CaF2-type NiSi2 was studied in DFT-PBEsol, where its unit cell volume (Z = 4) equals 157.0 Å³.

MgH2 (magnesium hydride) (space group Pnma) was studied in vdW-DF, where its cell volume equals 102.9 Å³ and its number of atoms in the cell equals 12.